First-principles data

trigonal W₂MoSe₂Te₄ (P3m1, no. 156); rev-vdW-DF2; volume of the conventional unit cell (9 atoms): 220.1 Å³; volume per atom: 24.45 Å³